First-principles data

With PET-OMat-S (machine-learned potential), we obtain for the Cs-K-Cd-Pb compound CsKCdPb in #40 a volume of the unit cell of 729.3 Å³, a number of formula units Z of 4 and a volume per atom of 45.58 Å³. Calculations on alpha-Mg3Sb2 with r2SCAN+rVV10 yield a volume of the unit cell (5 atoms) of 129.6 Å³. With PET-OMat-S (machine-learned potential), we obtain for HfSb (hafnium antimonide) in #225 a volume of the unit cell (8 atoms) of 196.7 Å³. Calculations on Al2PAs in #115 with PBEsol yield a volume of the unit cell of 86.82 Å³, a number of atoms in the cell of 4 and a volume per atom of 21.71 Å³.